DFT results

| formula | space group | theory | remark | result |
|---|---|---|---|---|
| LaCrO3 | Pnma, orthorhombic | HSE | - | cell volume V (Z = 4) 233.8 Å³ |
| Mo2N | R-3m, rhombohedral | rev-vdW-DF2 | - | cell volume V (hexagonal axes) 109.0 Å³; number of atoms in the cell 9; volume per atom 12.11 Å³ |
| FeNbTe4 | Pmn21, orthorhombic | r²SCAN+rVV10 | - | cell volume V 613.7 Å³; number of formula units Z 4 |
| SnSi4C | Imm2, orthorhombic | PET-MAD-S 1.6 (machine-learned potential) | - | cell volume V 220.5 Å³; number of formula units Z 2 |
| BiMo2O6 | C2/c | r²SCAN+rVV10 | - | cell volume V 451.1 Å³; number of atoms in the cell 36 |
| Sc3As2Se | P63/mmc | GGA-PBEsol | - | cell volume V 239.7 Å³; number of atoms in the cell 12 |
| orthorhombic SrZrO3 | Pnma, orthorhombic | HSE | - | cell volume V 275.8 Å³; number of formula units Z 4; volume per atom 13.79 Å³ |
| Sc3Pd2Zn | P4/mmm, tetragonal | PET-OMat-S (machine-learned potential) | - | cell volume V (Z = 1) 110.5 Å³ |
| AgY2 | P4/mmm, tetragonal | DFT-LDA | - | cell volume V 148.1 Å³; number of formula units Z 2; volume per atom 24.69 Å³ |
| InPdCu2Sn8 | I4/mmm, tetragonal | r²SCAN+rVV10 | - | cell volume V (Z = 2) 574.6 Å³ |
| MoPdGa | P-6m2, hexagonal | WC | doubtful: the cell isn't fully relaxed | cell volume V (3 atoms) 44.47 Å³ |
| Sn2GeSiN4 | I-4 | PET-OMAD-S (machine-learned potential) | - | cell volume V 218.6 Å³; number of atoms in the cell 16; volume per atom 13.66 Å³ |
| KSmP4O12 | C2/c, monoclinic | r²SCAN | - | cell volume V 964.1 Å³; number of atoms in the cell 72; volume per atom 13.39 Å³ |
| Hf6InGaN | P3m1 | GGA-PBEsol | - | cell volume V (9 atoms) 165.1 Å³ |
| RbLiCaTe2 | I-4m2, tetragonal | optPBE-vdW | - | cell volume V 371.6 Å³; number of formula units Z 2 |
| W3C2 | P63/mmc, hexagonal | r²SCAN | - | cell volume V (10 atoms) 116.7 Å³ |
| D019 Ni3Sn | - | AM05 | - | cell volume V 99.03 Å³; number of formula units Z 2 |
| Sc2WO6 | P42/mnm | r²SCAN | - | cell volume V 211.0 Å³; number of atoms in the cell 18 |
| Rb6Au2Br3Cl | C2/m, monoclinic | r²SCAN+rVV10 | - | cell volume V (24 atoms) 943.4 Å³ |
| Ba2AlNbO6 | Fm-3m, cubic | optPBE-vdW | - | cell volume V 519.4 Å³; number of atoms in the cell 40 |
| Ba3ZnO4 | Amm2, orthorhombic | GGA-PBEsol | - | cell volume V (16 atoms) 343.2 Å³; volume per atom 21.45 Å³ |
| Sc2CrO5 | Imm2, orthorhombic | r²SCAN+U | - | cell volume V 197.0 Å³; number of atoms in the cell 16 |
| Ba2PoO4 | Cmce, orthorhombic | r²SCAN | - | cell volume V 526.7 Å³; number of atoms in the cell 28; volume per atom 18.81 Å³ |
| Cs3TlSc2Te6 | C2/c, monoclinic | HSE | - | cell volume V (Z = 4) 2281 Å³ |